Cu2LaCsOI4 [P2/m] was studied in PBEsol, where its total magnetization equals 0.00 μB per formula unit.